{"compound": "Ni6CuGa", "space_group": "P4/mmm", "system": "(113) surface", "method": "r2SCAN meta-GGA", "work function [eV]": 4.77}
{"compound": "GaLa5Te8", "space_group": "I-4", "method": "r2SCAN + spin-orbit coupling", "remark": "The undoped crystal's own electrons and holes change the coefficient by 10 μV/K or more up to 10¹⁸ per cm³ at 900 K, and the second set's often at heavier doping and lower temperature too. Those values hang on the gap, and on giving electrons and holes the same relaxation time. r2SCAN usually makes a gap too narrow. HSE06 gives these bands a gap of 1.38 eV", "undoped conductivity over relaxation time (a, 600 K) [×10¹⁸ per Ω m s]": 0.00010, "undoped conductivity over relaxation time (a, 900 K) [×10¹⁸ per Ω m s]": 0.0074, "undoped conductivity over relaxation time (c, 600 K) [×10¹⁸ per Ω m s]": 3.7e-05, "undoped conductivity over relaxation time (c, 900 K) [×10¹⁸ per Ω m s]": 0.0030}
{"compound": "amorphous Si–As–Se (38 at.% Si, 29 at.% As and 33 at.% Se)", "method": "r2SCAN+rVV10", "remark": "a learned potential made the glass", "density [g/cm³]": 3.579, "Young's modulus [GPa]": 28.831, "mean coordination": 3.037, "mean bond length [Å]": 2.362, "formation energy [eV/atom]": -0.137}
{"compound": "Ti3HfN2", "space_group": "Amm2", "method": "r2SCAN meta-GGA", "colour CIELAB (L*)": 75, "colour CIELAB (a*)": -1, "colour CIELAB (b*)": 1, "colour CIELAB (C*)": 1}